Computed values

DFT-r2SCAN run on Mo2WN6 (C222) finished: E_form = -0.17 eV/atom
DFT-r2SCAN run on TiCo5Al4 (P4/mmm) finished: volume scaling exponent of the magnetic moment = 2.67, bulk modulus B = 176 GPa
DFT-r2SCAN run on ScNbO4 (I4_1/a) finished: constant-volume specific heat capacity at 298 K = 0.553 J g⁻¹ K⁻¹
DFT-r2SCAN run on Tm5Ru2 (C2/c) finished: unscreened intraband plasma energy = 2.00 eV, minimum unscreened plasma energy over polarizations = 1.67 eV, lowest plasmon energy = 12.84 eV, solar energy absorption of an opaque layer = 44 %, T_vis of a 10 nm film = 22 %, hyperbolic bandwidth = 0.00 eV